{"formula": "CaO4Y2", "sg": "Fd-3m", "xc": "DFT-HSE06", "unit-cell volume (Z = 8) [Å³]": 881.4}
{"formula": "YRuAl", "sg": "P-62m", "xc": "TM", "unit cell volume [Å³]": 167.6, "number of atoms in the cell": 9}